Calculated properties

PBEsol+SOC predicts that FeTaAs (P-62m) has a total magnetic moment per atom of 0.2 μB/atom.
r²SCAN with HSE06 band edges predicts that a missing sulfur atom in Ga3LaCaS7 (P21) (site 2a at 0.19 0.0 0.11) (remark: further charges may be stable) has a charge-state transition level (2+/0) referenced to the VBM of 1.40 eV and a charge-state transition level (2+/0) under the CBM of 1.93 eV.
r²SCAN predicts that MnEuTlS3 (P21/m) has a heat of formation of -1.3 eV atom⁻¹.
optPBE-vdW gives silver-site indium in Ag3Sr7 (P63mc) (1 in 12) (remark: doubtful: it includes the strain energy of another functional's geometry) a substitution energy E_sub of 0.0 eV.
r²SCAN+rVV10 gives Pd3Te2(110) (Cmcm)/CuTe(001) (Pmmn) an ideal work of separation (W_sep) of 0.55 J/m², a shortest interatomic distance across the interface of 2.77 Å and a work function of Pd3Te2 minus that of CuTe of 0.21 eV.
HSE gives a defect pair of a missing scandium atom and scandium-site zirconium in bixbyite scandia a metastable charge-state transition level (0/1-) referenced to the VBM of 1.58 eV, a metastable charge-state transition level (0/1-) under the CBM of 4.12 eV, a metastable charge-state transition level (1-/2-) referenced to the VBM of 1.30 eV and a metastable charge-state transition level (1-/2-) under the CBM of 4.40 eV.
r²SCAN predicts that AgIr2Y2 (Immm) has a unit-cell parameter a of 4.427 Å, a b-axis length of 5.822 Å, a lattice parameter c of 8.046 Å, a theoretical density of 10.73 g/cm³ and an average nearest-neighbor distance ⟨dNN⟩ of 2.698 Å.
r²SCAN with spin-orbit coupling gives lithium diselenide (Li2Se2) (P63/mmc) a signed inversion gap at the r2SCAN level (positive if normal, negative if inverted) of 0.40 eV.